Q: What does r2SCAN+U+rVV10 give for NaHgCrCl6 (P-31c)?
A: The electron DOS effective mass is 11 m_0, the NC (300 K) is 8.9e+20 cm^-3, the energy of the next same-spin conduction band above the lowest conduction band is 0.00 eV, the hole mass is 16 m_0, the density of states effective mass of holes is 16 m_0 and the VB effective density of states at 300 K is 1.5e+21 cm^-3.